First-principles data

[DFT (PBEsol)] MgCdSi2Sb4 (I-4): conventional cell volume (16 atoms) = 476.7 Å³
[r2SCAN meta-GGA] WGe2 (tungsten digermanide) (Pnma): conventional cell volume (12 atoms) = 188.8 Å³
[DFT (PBEsol)] Pu3Sn (P4mm): conventional cell volume (Z = 1) = 93.98 Å³
[r²SCAN+rVV10] CsRb2AsS4 (I-42m): conventional cell volume (16 atoms) = 565.4 Å³
[DFT (PBEsol)] PbZnSe2 (P4/mmm): conventional cell volume (Z = 1) = 94.83 Å³
[r2SCAN meta-GGA] MoSe3 (molybdenum triselenide) (Imma): conventional cell volume (16 atoms) = 367.1 Å³, volume per atom = 22.94 Å³
[DFT (PBE)] Ni3O4 spinel: conventional cell volume = 541.1 Å³, number of formula units Z = 8
[MACE-MPA-0 (machine-learned potential)] HfTiGe2O8 (Pm) (remark: doubtful): conventional cell volume = 207.7 Å³, number of atoms in the cell = 12
[DFT (PBEsol)] Y3PtGa3Sn2 (P-62m): conventional cell volume (9 atoms) = 193.4 Å³, volume per atom = 21.49 Å³
[r²SCAN+rVV10] NaHf4S7 (R3m): conventional cell volume (hexagonal axes, 36 atoms) = 738.7 Å³
[r²SCAN+U] Li4Ni3V3Sb2O16 (Cm): conventional cell volume = 570.6 Å³, number of formula units Z = 2
[r2SCAN meta-GGA] Y5MnGa3 (P63/mcm): conventional cell volume (18 atoms) = 442.4 Å³
[SCAN+rVV10] SrPd2Si2 (P4/nmm): conventional cell volume = 180.7 Å³, number of atoms in the cell = 10
[r2SCAN meta-GGA] RhPt3Cu2Al3 (Pmm2): conventional cell volume = 144.9 Å³, number of atoms in the cell = 9
[HSE06+D3] LiBaLuS3 (Cmcm): conventional cell volume (24 atoms) = 520.8 Å³, volume per atom = 21.70 Å³
[r²SCAN+rVV10] In3GaBi4 (P-43m): conventional cell volume (8 atoms) = 289.7 Å³
[PET-OMAD-S (machine-learned potential)] V5Ir (Cmmm): conventional cell volume (12 atoms) = 155.9 Å³, volume per atom = 12.99 Å³
[r2SCAN meta-GGA] BaSiH (Cmcm): conventional cell volume (Z = 4) = 286.3 Å³
[MACE-MPA-0 (machine-learned potential)] In3Pb2Se2 (R-3m) (remark: doubtful: it relaxed to a cell whose proportions differ from the given one's by over 8%): conventional cell volume (hexagonal axes) = 607.7 Å³, number of formula units Z = 3
[revPBE] Ni3(BO3)2 (Pnnm): conventional cell volume (Z = 2) = 210.1 Å³
[rigid-ion Morse (force field)] Li2SiO3 (lithium metasilicate) (Cmc21): conventional cell volume = 240.4 Å³, number of formula units Z = 4
[DFT (PBEsol)] SrP2 (P21/m): conventional cell volume = 132.4 Å³, number of formula units Z = 2
[DFT (PBEsol)] Sn2Si7Ge (Cm): conventional cell volume (20 atoms) = 456.0 Å³, volume per atom = 22.80 Å³
[PBE0] KN3 (potassium azide) (Pnnm): conventional cell volume = 162.0 Å³, number of formula units Z = 2
[r2SCAN meta-GGA] KTi2PbO6 (C2/c): conventional cell volume (40 atoms) = 633.8 Å³
[DFT (PBEsol)] Cu3AuIn5Sn3 (Cm): conventional cell volume (24 atoms) = 519.0 Å³
[GFN1-xTB (tight binding)] SiC (silicon carbide) (P-6m2): conventional cell volume = 19.55 Å³, number of atoms in the cell = 2
[DFT (PBEsol)] Sc3Al2N5 (I4/mmm): conventional cell volume (20 atoms) = 204.1 Å³
[DFT (PBEsol)] AlP (Pa-3): conventional cell volume (16 atoms) = 298.3 Å³
[MACE-MPA-0 (machine-learned potential)] In6PN5 (P31m): conventional cell volume (Z = 1) = 208.4 Å³
[DFT (PBE)] La3Nd2Sb3 (P63/mcm): conventional cell volume = 514.9 Å³, number of atoms in the cell = 16, volume per atom = 32.18 Å³
[SevenNet-0 (machine-learned potential)] Nb3In (Pm-3n): conventional cell volume (8 atoms) = 152.2 Å³